Simulation summary

Crystal; Symmetry; Case; Method; Remark; Result; experimental value
Al5Cu4Ir; C2/m; -; r²SCAN; -; "density 6.891 g/cc; mean NN distance 2.459 angstrom; a-axis length 12.12 angstrom; b 4.047 angstrom; c-axis lattice parameter 6.819 angstrom; conventional unit-cell parameter β 123.1 degrees"; -
SrPt2Ga2; P4/nmm; -; r²SCAN; -; "ε2 at 0.5 eV excluding the intraband (Drude) term 87; ε2 at 0.75 eV excluding the intraband (Drude) term 66; ε2 at 1 eV excluding the intraband (Drude) term 35; ε2 at 1.25 eV excluding the intraband (Drude) term 26; ε2 at 1.5 eV excluding the intraband (Drude) term 18; ε2 at 2 eV excluding the intraband (Drude) term 14"; -
ZrHf2Sc3N6; C2/m; (010) surface plane, 14.3 Å slab; r²SCAN+SOC; doubtful: it includes the strain energy of another functional's geometry; E_surf 3.14 J m-2; -
BaCu2Te2; Pnma; -; r²SCAN+rVV10; -; bulk elastic modulus 55 GPa; -
R-3m RbYS2(0001) on R-3c Al2O3(0001); -; -; r²SCAN+rVV10; -; "work of separation (WoS) 0.48 J m-2; minimum distance across the interface d_min 2.50 angstrom; interface dipole potential step ΔV -2.72 eV"; -
CrHoO3; Pnma; -; r²SCAN+U and HSE06; -; maximum polar-mode LO frequency ωLO 730 cm⁻¹; -
BeZnS2; Cm; electrons; HSE06 + spin-orbit coupling; -; "thermoelectric power (TEP) at 900 K with doping of 1e+18 per cubic centimetre -630 μV/K; thermoelectric power (TEP) at 900 K with doping of 1e+19 per cubic centimetre -433 μV/K; thermoelectric power (TEP) at 900 K with doping of 1e+20 per cubic centimetre -241 μV/K; thermoelectric power (TEP) at 900 K with doping of 1e+21 per cubic centimetre -86 μV/K"; -
a-Ta0.66Bi0.14La0.12Zr0.08O2.2; -; -; r²SCAN+rVV10; a learned potential made the glass; "dielectric constant (electronic part) 4.44; ε(0) 23.5"; -
ZrSe2S; P2_1/m; -; r²SCAN+rVV10 and r²SCAN; -; "Fröhlich electron-phonon coupling parameter for holes 0.949; hole polaron binding energy 26 meV; polaron effective mass mp* (holes) 1.8 m0"; -
Ni25Si9; P-3; -; r²SCAN; -; "occupation n_3d per Ni atom 8.9; nickel 3d band centre (filled states only, Fermi level at zero) -2.12 eV; occupation n_3p per Si atom 3.2; silicon 3p band centre (filled states only, Fermi level at zero) -4.87 eV"; -
fluorite-type UN2; -; -; r²SCAN; -; "shear modulus G 102 GPa; Young modulus 272 GPa; Poisson's ratio ν 0.33; density 12.1 g/cc; bulk modulus 270 GPa; universal anisotropy index A^U 1.6"; density = 11.73 g/cm³ (cubic, theoretical (full) density)
Zn2Ag5Ca4; P2/m; -; r²SCAN; -; "unscreened Drude ħω_p 4.79 eV; minimum unscreened plasma energy over polarizations 4.22 eV; lowest plasmon frequency 9.48 eV; localised surface plasmon Q factor (−ε1/ε2) for 633 nm light 1.1; percentage of solar radiation absorbed by an opaque slab 26 %; visible transmittance T_vis at a film thickness of 10 nm 40 %"; -